[DFT-PBEsol] ScHfN2 (space group #123): density of states within about 0.4 eV of the Fermi level = 0.201 states/eV per atom, shear modulus (Hill average) = 190.4 GPa, Young's modulus (Hill average) = 458.2 GPa, highest zone-centre vibration of the computed cell = 523.5 cm⁻¹, energy of mixing from HfN and ScN in the Fm-3m structure = -85.92 meV/atom, Poisson's ratio (Hill average) = 0.203
[DFT-PBE] LaPt2Zn (space group P63/mmc), Al substituting for Zn (site 1 of 3), 1 in 6: density of states within about 0.4 eV of the Fermi level = 0.475 states/eV per atom
[PW91] B2 RuAl (space group Pm-3m): density of states within about 0.4 eV of the Fermi level = 0.744 states/eV per atom
[DFT (LDA)] Mg4Ag4Sb3As (space group P-43m): density of states within about 0.4 eV of the Fermi level = 0.147 states/eV per atom, energy of mixing from MgAgSb and MgAgAs in the F-43m structure = 8.228 meV/atom
[DFT-PBEsol] In4As3N (space group P-43m) (remark: doubtful): density of states within about 0.4 eV of the Fermi level = 0.132 states/eV per atom
[DFT-PBE] Pd (remark: doubtful): density of states within about 0.4 eV of the Fermi level = 1.676 states/eV per atom
[WC] bcc Ta: density of states within about 0.4 eV of the Fermi level = 1.276 states/eV per atom
[DFT (r2SCAN)] Ti3Co2NiGeSi2 (space group Pm): density of states within about 0.4 eV of the Fermi level = 0.683 states/eV per atom
[DFT-PBEsol] Al2AsN (space group #115): density of states within about 0.4 eV of the Fermi level = 0.205 states/eV per atom, highest zone-centre vibration of the computed cell = 524.5 cm⁻¹, energy of mixing from AlAs and AlN in the F-43m structure = 356.5 meV/atom
[DFT (LDA)] Bi4HfSrSb2 (space group #115): density of states within about 0.4 eV of the Fermi level = 0.588 states/eV per atom
[DFT-PBEsol] MnZrSrBaO6 (space group #47) (remark: not the ground state): density of states within about 0.4 eV of the Fermi level = 0.109 states/eV per atom, spin polarisation near the Fermi level = 80.57 %, largest spin moment on one atom = 2.736 μB
[SCAN] Sn (space group #64): density of states within about 0.4 eV of the Fermi level = 0.467 states/eV per atom